DFT results

| formula | symmetry | theory | result |
|---|---|---|---|
| Tl3Cu2SnBr9 | P-3m1 | r²SCAN+rVV10 | Cu magnetic moment 0.13 μB |
| trigonal SrCoPuO6 | No. 163 | r²SCAN+U | Pu magnetic moment 1.31 μB; O magnetic moment -0.09 μB |
| monoclinic Pb2MgPuO6 | No. 14 | r²SCAN+U | Pu magnetic moment 2.04 μB |
| cubic K3CrF6 | No. 225 | r²SCAN+U | Cr magnetic moment 2.40 μB |
| triclinic CoPdSe3 | No. 2 | r²SCAN | Co magnetic moment 1.04 μB; Pd magnetic moment 0.06 μB |
| hexagonal EuAuP | No. 194 | r²SCAN | Eu magnetic moment 6.84 μB; P magnetic moment -0.05 μB |
| rhombohedral Cs2NaV3F12 | No. 148 | r²SCAN+U | V magnetic moment 1.51 μB |
| tetragonal AgInAlSe4 | No. 82 | r²SCAN+rVV10 | Ag magnetic moment 0.08 μB; Se magnetic moment 0.07 μB |
| orthorhombic Np2Au3Al4Si2 | No. 65 | r²SCAN | Np magnetic moment 3.77 μB; Si magnetic moment -0.04 μB |
| cubic NiIrZnIn | No. 216 | r²SCAN | Ni magnetic moment 0.26 μB; Ir magnetic moment 0.07 μB |
| tetragonal Hf3Mn2Cu | No. 123 | r²SCAN | Mn magnetic moment 3.38 μB; Cu magnetic moment -0.04 μB |
| triclinic CoNi7Pt4 | No. 2 | r²SCAN | Co magnetic moment 2.13 μB |
| rhombohedral TlIrF6 | No. 148 | r²SCAN | Ir magnetic moment 0.88 μB |
| trigonal OsCl6 | No. 162 | r²SCAN+rVV10 | Os magnetic moment 1.12 μB; Cl magnetic moment 0.07 μB |
| monoclinic Li3Cr2UTe6 | No. 12 | r²SCAN+rVV10 | Cr magnetic moment 3.39 μB; U magnetic moment 2.48 μB |
| Co2CrGa | Fm-3m | r²SCAN | Co magnetic moment 0.85 μB; Cr magnetic moment 1.65 μB; Ga magnetic moment -0.07 μB |